r2SCAN+rVV10 run on Cs₂P₃ (No. 69) finished: hole effective mass along b = 0.58 m₀, hole effective mass along [001] = 1.0 m₀, effective mass of holes in the a direction = 2.1 m₀
r2SCAN+rVV10 run on FrK₂Ag₃P₂ (No. 166) finished: hole effective mass in the ab plane = 0.47 m₀, hole effective mass along [001] = 1.1 m₀
r2SCAN+rVV10 run on Cs₂PBr₅ (No. 107) finished: hole effective mass in the ab plane = 1.3 m₀
r2SCAN+rVV10 run on SrIn₂Se₄ (No. 66) finished: hole effective mass along b = 0.51 m₀, hole effective mass along [001] = 1.0 m₀, effective mass of holes in the a direction = 1.3 m₀
r2SCAN run on CuSbF₇ (No. 74) finished: hole effective mass along b = 29 m₀
r2SCAN+rVV10 run on NaBeInCl₄ (No. 11) finished: effective hole mass along the ab-plane normal = 0.80 m₀, hole effective mass along b = 0.99 m₀, effective mass of holes in the a direction = 2.5 m₀
r2SCAN run on Ca4PdN2 (Cmcm) finished: effective mass of holes in the a direction = 0.20 m₀, hole effective mass along [001] = 7.3 m₀, hole effective mass along b = 23 m₀
r2SCAN+rVV10 run on RbPbTmCl6 (P312) finished: hole effective mass in the ab plane = 8.0 m₀, hole effective mass along [001] = 10 m₀
r2SCAN+rVV10 run on In(SH)Se (No. 36) finished: effective mass of holes in the a direction = 0.24 m₀, hole effective mass along [001] = 2.9 m₀, hole effective mass along b = 14 m₀
r2SCAN run on Li3Ce2USe6 (C2/m) finished: hole effective mass along b = 5.9 m₀, effective mass of holes in the a direction = 6.3 m₀, effective hole mass along the ab-plane normal = 40 m₀
r2SCAN run on CsEuO2 (P63/mmc) finished: hole effective mass in the ab plane = 1.6 m₀
r2SCAN run on K3Nd2HoO6 (C2/m) finished: hole mass 4° off the a-axis = 2.5 m₀, hole effective mass along b = 2.9 m₀, valence-band hole effective mass at an angle of 4° to the reciprocal axis c* = 10 m₀
r2SCAN run on CrGeON (Pmc21) finished: effective mass of holes in the a direction = 1.3 m₀, hole effective mass along [001] = 2.3 m₀
r2SCAN run on Ba₂LaAg₅S₆ (No. 12) finished: hole effective mass along b = 0.69 m₀, hole mass 27° off the a-axis = 2.2 m₀, valence-band hole effective mass at an angle of 27° to the reciprocal axis c* = 3.5 m₀
r2SCAN+rVV10 run on Ba₂GaTiS₅ (No. 36) finished: effective mass of holes in the a direction = 2.7 m₀
r2SCAN+rVV10 run on Li2PbThSe4 (P2/m) finished: valence-band hole effective mass at an angle of 19° to the reciprocal axis c* = 0.40 m₀, hole effective mass along b = 0.59 m₀, hole mass 19° off the a-axis = 3.5 m₀
r2SCAN run on Pb₄GaSb₃O₁₃ (No. 160) finished: hole effective mass in the ab plane = 2.8 m₀, hole effective mass along [001] = 7.3 m₀
r2SCAN run on Ca₅Ta₄O₁₅ (No. 165) finished: hole effective mass in the ab plane = 8.6 m₀, hole effective mass along [001] = 12 m₀
r2SCAN run on KCd₄V₃O₁₂ (No. 9) finished: hole mass 2° off the a-axis = 2.9 m₀, valence-band hole effective mass at an angle of 2° to the reciprocal axis c* = 4.1 m₀, hole effective mass along b = 6.5 m₀
r2SCAN run on LaAsS₃ (No. 33) finished: hole effective mass along [001] = 0.46 m₀, hole effective mass along b = 0.49 m₀, effective mass of holes in the a direction = 0.65 m₀
r2SCAN run on Gd(IO₃)₃ (gadolinium(III) iodate) (No. 14) finished: valence-band hole effective mass at an angle of 4° to the reciprocal axis c* = 1.8 m₀, hole effective mass along b = 4.9 m₀, hole mass 4° off the a-axis = 5.9 m₀
r2SCAN+rVV10 run on diindium pentatelluride(II) finished: hole effective mass along b = 0.32 m₀, hole mass along an axis tilted 3° from [101̄] = 1.0 m₀, hole effective mass at 23° from the normal to the bc plane = 1.2 m₀
r2SCAN run on YZrF7 (P21) finished: hole effective mass along b = 7.0 m₀
r2SCAN+rVV10 run on TlRe₃Se₄Cl₂ (No. 2) finished: hole effective mass at 9° from the normal to the bc plane = 1.5 m₀, hole effective mass mh* at 9° from [010] = 11 m₀, valence-band hole effective mass at an angle of 7° to the reciprocal axis c* = 18 m₀